According to PET-MAD-S 1.6 (machine-learned potential), Li<sub>2</sub>SnF<sub>6</sub> (space group R3) has a volume of the conventional unit cell (hexagonal axes) of 317.0 Å³, a number of formula units Z of 3 and a volume per atom of 11.74 Å³.
At the DFT-PBEsol level, zinc-blende AlP (space group F-43m) shows a unit cell volume (8 atoms) of 163.4 Å³ and a volume per atom of 20.43 Å³.
According to DFT-HSE06, Cs<sub>2</sub>I<sub>4</sub>O<sub>11</sub> (space group P1) has a unit-cell volume of 344.6 Å³, a number of atoms in the cell of 17 and a volume per atom of 20.27 Å³.
At the DFT-PBEsol level, RuIr<sub>3</sub> (space group Cmmm) shows a cell volume (8 atoms) of 110.9 Å³.
At the WC level, YPb<sub>3</sub> (space group Pm-3m) shows a conventional cell volume (Z = 1) of 111.0 Å³.
According to DFT-PBEsol, AuGaSe<sub>2</sub> (space group P3m1) has a unit cell volume (4 atoms) of 101.3 Å³.
According to BEEF-vdW, Sc<sub>3</sub>TiSn<sub>2</sub>N<sub>2</sub> (space group P3m1) has a unit cell volume of 132.1 Å³ and a number of formula units Z of 1.
According to DFT-PBEsol, Ti<sub>2</sub>N<sub>2</sub>O (space group C2/m) has a cell volume V of 213.7 Å³, a number of atoms in the cell of 20 and a volume per atom of 10.69 Å³.
According to BEEF-vdW, Cs3KLi2P2 (space group Pm) has a conventional cell volume (8 atoms) of 282.0 Å³ and a volume per atom of 35.25 Å³.
According to DFT-HSE06, Pr2SeS2 (space group P-3m1) has a unit-cell volume of 137.1 Å³ and a number of atoms in the cell of 5.
According to DFT-PBEsol, CsH<sub>2</sub>PO<sub>4</sub> (space group Fdd2) has a unit-cell volume (64 atoms) of 922.5 Å³ and a volume per atom of 14.41 Å³.
According to MACE-MPA-0 (machine-learned potential), Pt<sub>2</sub>NiPdGe<sub>2</sub> (space group P-4m2) has a volume of the conventional unit cell (6 atoms) of 88.84 Å³.